r2SCAN+rVV10 run on C4H4CoN2O10V4 (space group P2_1/m, monoclinic) finished: electron DOS mass mde = 6.0 m_0, effective density of states for electrons at T = 300 K = 3.7e+20 cm^-3, CB1–CB2 separation within the CBM spin channel = 0.00 eV, energy of the opposite-spin conduction band minimum above the CBM = 0.34 eV, hole eff. mass = 4.5 m_0, hole density-of-states effective mass = 5.6 m_0